Compound; Symmetry; Method; Result
orthorhombic CuAlTeSe; #24; HSE06+D3; "unit cell volume 377.1 Å³; number of formula units Z 4; volume per atom 23.57 Å³"
rhombohedral CdIn4As4S; #160; r2SCAN; "unit cell volume (hexagonal axes) 839.1 Å³; number of atoms in the cell 30"
monoclinic NiNb2O6; #12; HSE06; unit cell volume (18 atoms) 218.1 Å³
trigonal In2Al2PAs3; #156; PBEsol; "unit cell volume 198.2 Å³; number of formula units Z 1"
otavite (CdCO3); #167; PET-MAD-S 1.6 (machine-learned potential); "unit cell volume (hexagonal axes) 344.7 Å³; number of atoms in the cell 30; volume per atom 11.49 Å³"
trigonal MgCd2SSe2; #164; PET-OMat-S (machine-learned potential); "unit cell volume 131.0 Å³; number of atoms in the cell 6; volume per atom 21.83 Å³"
KLaZr2O6; Fm-3m; SevenNet-l3i5 (machine-learned potential); unit cell volume (40 atoms) 586.5 Å³
TmPd4Al; I4/mmm; r2SCAN; "unit cell volume (Z = 4) 379.4 Å³; volume per atom 15.81 Å³"
monoclinic Li4MnCrO6; #5; r2SCAN+U; "unit cell volume 199.2 Å³; number of atoms in the cell 24"
monoclinic GaAlSbAs; #8; vdW-DF2; "unit cell volume 230.4 Å³; number of formula units Z 2"
orthorhombic Zr2Ti2Ag; #65; HSE06; "unit cell volume (20 atoms) 394.7 Å³; volume per atom 19.74 Å³"
monoclinic PbCdSn2Se4; #12; PBEsol; unit cell volume (16 atoms) 414.7 Å³
ScRhCu4; F-43m; PBEsol; "unit cell volume 311.7 Å³; number of formula units Z 4"
TaWCSi; R3m; PET-MAD-S 1.6 (machine-learned potential); unit cell volume (hexagonal axes, Z = 3) 160.0 Å³
tetragonal BaCa2Ag; #123; r2SCAN-L; unit cell volume (4 atoms) 149.9 Å³
orthorhombic Hf2CN; #51; rev-vdW-DF2; "unit cell volume 95.67 Å³; number of atoms in the cell 8"
monoclinic Ba2ScZrS6; #14; r2SCAN+rVV10; unit cell volume (20 atoms) 496.8 Å³
rocksalt ZnTe; #225; SOGGA; "unit cell volume 177.8 Å³; number of formula units Z 4"
rhombohedral ordered ZnSe0.5Te0.5; #160; PET-MAD-S 1.6 (machine-learned potential); unit cell volume (hexagonal axes, 12 atoms) 307.0 Å³
hexagonal Zr6RuAl2; #189; r2SCAN; "unit cell volume (9 atoms) 185.7 Å³; volume per atom 20.63 Å³"
tetragonal NaPb2Sn; #123; PBE; unit cell volume (Z = 1) 116.9 Å³
rhombohedral Lu3InGaN5; #160; r2SCAN+rVV10; "unit cell volume (hexagonal axes) 368.8 Å³; number of formula units Z 3; volume per atom 12.29 Å³"
orthorhombic Al3P2As; #44; PET-MAD-S 1.6 (machine-learned potential); unit cell volume (Z = 2) 255.5 Å³
TaNbRu2; P4/mmm; optB88-vdW; "unit cell volume (4 atoms) 64.47 Å³; volume per atom 16.12 Å³"